First-principles data

Compound & Space group & Case & Functional & Remark & Result \\
\hline
Al2TeSe2 & I41md & absolute temperature 300 K & r²SCAN+rVV10 & - & κ_lat 3.7 W m-1 K-1; lattice thermal conductivity without isotope scattering 3.8 W m-1 K-1; lattice thermal conductivity at a crystallite size of 100 nm 1.8 W m-1 K-1; lattice component of thermal diffusivity 2.8 mm²/s; CV 1.33 MJ/(m³ K); heat-capacity-weighted mean anharmonic linewidth relative to frequency (%) 1.1 \\
P6/mmm AlB2(0001) deposited on Fm-3m LaSb(100) & - & - & r²SCAN+rVV10 & - & ideal work of separation 1.61 J/m²; shortest nearest-neighbor distance across the interface 2.41 Å; Φ(film) − Φ(substrate) 2.09 eV \\
MgRhSb & F-43m & - & r²SCAN & - & DOS within ~0.2 eV of EF 0.553 states/eV per atom; avg. Fermi velocity vF 7.582 10⁵ m/s \\
Rh5Cu2 & Immm & uniaxially strained by +1.2% along [001] & r²SCAN & - & longest Rh–X distance (X = first-shell neighbor) 2.706 Å; mean transverse normal strain -0.385 % \\
amorphous As0.3Te0.59Se0.11 & - & - & r²SCAN+rVV10 & a learned potential made the glass; its conductivities tend to be high & Cahill–Pohl κ_min at 300 K 0.24 W m-1 K-1; Cahill-Pohl lower limit to the thermal conductivity at high T 0.24 W m-1 K-1; longitudinal acoustic (LA) sound velocity vLA 2.16 km/s; transverse acoustic velocity 1.17 km/s \\
Ba3Y4O9 & R32 & - & r²SCAN & - & n (E ⊥ c) 1.968; refractive index for light polarized along the c axis 1.991 \\
KTeS3 & P-1 & - & r²SCAN+rVV10 shifted to the HSE06 gap & - & static refractive index n(0) 2.52; optical permittivity ε_opt 6.35; real refractive index (589 nm) 2.83; long-wavelength refractive-index anisotropy 0.580; refractive-index anisotropy at 589 nm 0.899; direct absorption edge (α = 1 μm⁻¹) 2.37 eV \\
Mg2PdO4 & Imma & hole-type charge carriers & r²SCAN+SOC & The undoped crystal's own electrons and holes change the coefficient by 10 μV/K or more up to 10¹⁹ per cm³ at 900 K, and the second set's often at heavier doping and lower temperature too. Those values hang on the gap, and on giving electrons and holes the same relaxation time. r2SCAN usually makes a gap too narrow. HSE06 gives these bands a gap of 2.47 eV & maximum power factor divided by relaxation time at 300 K 11 ×10¹⁰ W/(m K² s); maximum power factor divided by relaxation time at 600 K 28 ×10¹⁰ W/(m K² s); maximum power factor divided by relaxation time at 900 K 39 ×10¹⁰ W/(m K² s) \\
Ba4CaCu2V4F28 & C2 & - & r²SCAN+U & - & average QTAIM atomic volume of Ba 23.5 Å3; average QTAIM atomic volume of Ca 11.3 Å3; average QTAIM atomic volume of Cu 9.5 Å3; average QTAIM atomic volume of V 7.1 Å3; average QTAIM atomic volume of F 14.0 Å3 \\
ScZrPTe & R3m & - & r²SCAN & - & interband imaginary permittivity ε″ at 0.5 eV 67; interband imaginary permittivity ε″ at 0.75 eV 37; interband imaginary permittivity ε″ at 1 eV 27; interband imaginary permittivity ε″ at 1.25 eV 21; interband imaginary permittivity ε″ at 1.5 eV 17; interband imaginary permittivity ε″ at 2 eV 9.7 \\
octalithium plumbate & R-3 & Cr_{Li} center, 18f site, fractional coordinates 0.02, 0.37, 0.88 & r²SCAN with HSE06 band edges & further charges may be stable & ZPL energy for hole capture by the +2 charge state 2.45 eV; structural relaxation energy after a defect of charge +2 captures a hole 1.09 eV; mean energy of the phonons coupled to hole capture by a centre of charge +2 64 meV; Huang–Rhys factor S (lower bound, hole capture, q = +2) 17.0; classical barrier for nonradiative hole capture in charge state +2 0.42 eV; PL peak position for radiative hole capture by the +2 charge state 1.36 eV \\
Cu2BeGeS4 & I-42m & hole-type charge carriers & r²SCAN+SOC & The undoped crystal's own electrons and holes change the coefficient by 10 μV/K or more up to 10¹⁸ per cm³ at 600 K and up to 10¹⁹ at 900 K, and the second set's often at heavier doping and lower temperature too. Those values, of which some even have their sign reversed, hang on the gap, and on giving electrons and holes the same relaxation time. r2SCAN usually makes a gap too narrow. HSE06 gives these bands a gap of 1.53 eV & Seebeck coefficient (1e+18 cm⁻³ doping, 300 K) 542 μV K⁻¹; Seebeck coefficient (1e+19 cm⁻³ doping, 300 K) 346 μV K⁻¹; Seebeck coefficient (1e+20 cm⁻³ doping, 300 K) 165 μV K⁻¹; Seebeck coefficient (1e+21 cm⁻³ doping, 300 K) 54 μV K⁻¹ \\